DFT results

Task: estimate the DFT (r2SCAN) result for the (011) surface of WMo3 (space group Immm) (ending in Mo over Mo and W).
Answer: vacuum work function 3.81 eV